According to PET-MAD-S 1.6+D3(BJ) (machine-learned potential), HfSe$_4$Zr (space group P2$_1$/m) has a volume of the unit cell of 273.2 Å³, a number of formula units Z of 2 and a volume per atom of 22.76 Å³.
According to r2SCAN+rVV10, CuRuTi (space group I4mm) has a volume of the unit cell of 82.16 Å³ and a number of atoms in the cell of 6.
According to SCAN, Ba$_5$In$_4$S$_7$Te$_4$ (space group Imm2) has a volume of the unit cell of 1285 Å³ and a number of formula units Z of 2.
At the PBEsol level, Ba$_2$Cl$_2$PTl (space group P$\bar{6}$m2) shows a volume of the unit cell (6 atoms) of 199.6 Å³.
According to PBE, FeO$_4$S (space group Pnma) has a volume of the unit cell (Z = 4) of 296.2 Å³ and a volume per atom of 12.34 Å³.
According to SevenNet-0 (machine-learned potential), MoPd2 (space group Immm) has a volume of the unit cell (Z = 2) of 91.31 Å³ and a volume per atom of 15.22 Å³.
At the MACE-MPA-0 (machine-learned potential) level, IrMnO$_3$ (space group R$\bar{3}$) (remark: not the ground state) shows a volume of the unit cell (hexagonal axes) of 352.9 Å³, a number of atoms in the cell of 30 and a volume per atom of 11.76 Å³.
According to HISS, GaRh$_2$Ta (space group I4/mmm) has a volume of the unit cell of 115.4 Å³ and a number of atoms in the cell of 8.
According to r²SCAN, MgO$_4$VZn (space group Imma) has a volume of the unit cell (28 atoms) of 291.6 Å³ and a volume per atom of 10.41 Å³.
At the PBEsol level, Ba3O2 (space group I41md) shows a volume of the unit cell (20 atoms) of 712.7 Å³.
At the r²SCAN level, Cr$_2$Ga$_3$Si (space group P2) shows a volume of the unit cell (Z = 12) of 1122 Å³.
At the r²SCAN level, Cr$_5$Fe$_3$ (space group Cmmm) (remark: doubtful) shows a volume of the unit cell (16 atoms) of 197.0 Å³.
At the AM05+SOC level, CdTe shows a volume of the unit cell (8 atoms) of 278.2 Å³.
At the r2SCAN+rVV10 level, α-AlLiO$_2$ shows a volume of the unit cell (hexagonal axes, 12 atoms) of 95.28 Å³.
According to PET-MAD-S 1.6 (machine-learned potential), BiF$_6$Fr$_2$ (space group P$\bar{3}$m1) has a volume of the unit cell of 178.1 Å³, a number of formula units Z of 1 and a volume per atom of 19.79 Å³.
According to r2SCAN+rVV10, AlTe$_2$Tl (space group Immm) has a volume of the unit cell (Z = 4) of 531.4 Å³.
According to BLYP, CaI$_2$ (space group P$\bar{3}$m1) (remark: it relaxed far from the starting structure) has a volume of the unit cell of 222.9 Å³ and a number of atoms in the cell of 3.
According to PET-OMat-S (machine-learned potential), LaP$_2$Pd$_2$ (space group I4/mmm) has a volume of the unit cell of 177.6 Å³, a number of formula units Z of 2 and a volume per atom of 17.76 Å³.
According to r²SCAN, AlCd$_2$LiTe$_4$ (space group I$\bar{4}$) has a volume of the unit cell of 518.2 Å³ and a number of formula units Z of 2.
At the BEEF-vdW level, Pt2Co4NiAl7 (space group Pm) shows a volume of the unit cell of 178.2 Å³ and a number of formula units Z of 1.
At the PBEsol level, HfO$_4$V (space group P2$_1$/c) shows a volume of the unit cell of 246.0 Å³ and a number of atoms in the cell of 24.
At the PBEsol level, As$_3$P$_2$SbSc$_6$ (space group Cm) shows a volume of the unit cell (Z = 2) of 479.5 Å³.
At the r2SCAN+rVV10 level, AgBr$_5$Na$_2$Sn (space group Cmc2$_1$) shows a volume of the unit cell (Z = 4) of 1058 Å³.
According to r²SCAN, Sc2MgHf (space group Pmmn) has a volume of the unit cell of 185.3 Å³, a number of atoms in the cell of 8 and a volume per atom of 23.16 Å³.